Simulation summary

According to r2SCAN meta-GGA, BiGaO4 in Cmmm has an interband ε2 (3 eV) of 2.6 and an interband ε2 (5 eV) of 2.6.
According to r2SCAN meta-GGA, Ca2GeN in Cmcm has an interband ε2 (0.5 eV) of 2.0, an interband ε2 (0.75 eV) of 9.3, an interband ε2 (1 eV) of 9.3, an interband ε2 (1.25 eV) of 6.8, an interband ε2 (1.5 eV) of 5.4 and an interband ε2 (2 eV) of 6.2.
At the r2SCAN meta-GGA level, Ca2Rh2In3 in C2/m shows an interband ε2 (0.5 eV) of 53, an interband ε2 (0.75 eV) of 40, an interband ε2 (1 eV) of 33, an interband ε2 (1.25 eV) of 25, an interband ε2 (1.5 eV) of 17 and an interband ε2 (2 eV) of 16.
At the r2SCAN meta-GGA level, TiNb6Rh in Cmmm shows an interband ε2 (0.5 eV) of 116, an interband ε2 (0.75 eV) of 83, an interband ε2 (1 eV) of 67, an interband ε2 (1.25 eV) of 53, an interband ε2 (1.5 eV) of 37 and an interband ε2 (2 eV) of 27.
According to r2SCAN meta-GGA, Cu4Mg4La3 in Immm has an interband ε2 (3 eV) of 7.2 and an interband ε2 (5 eV) of 5.7.
According to r2SCAN meta-GGA, Ba2LuCmO6 in Fm-3m has an interband ε2 (3 eV) of 0.62 and an interband ε2 (5 eV) of 1.3.
At the r2SCAN meta-GGA level, Mg4ScCa in C2/m shows an interband ε2 (3 eV) of 8.5 and an interband ε2 (5 eV) of 2.6.
At the r2SCAN meta-GGA level, Al4La3Si2 in C2/m shows an interband ε2 (3 eV) of 15 and an interband ε2 (5 eV) of 8.6.
According to r2SCAN meta-GGA, In4Au2Pd3 in C2/m has an interband ε2 (3 eV) of 10 and an interband ε2 (5 eV) of 5.8.
According to r2SCAN meta-GGA, RhBaSi3 in I4mm has an interband ε2 (0.5 eV) of 91, an interband ε2 (0.75 eV) of 64, an interband ε2 (1 eV) of 43, an interband ε2 (1.25 eV) of 41, an interband ε2 (1.5 eV) of 25 and an interband ε2 (2 eV) of 11.
At the r2SCAN meta-GGA level, BaLaSn in I4/mmm shows an interband ε2 (3 eV) of 8.4 and an interband ε2 (5 eV) of 6.1.
At the r2SCAN meta-GGA level, AgMg3Sr in P21/m shows an interband ε2 (3 eV) of 5.0 and an interband ε2 (5 eV) of 1.4.